Compound, Symmetry, Theory, Unit cell volume (Z = 4) [Å³]
BaNOY, "Pca21, #29", r²SCAN, 335.8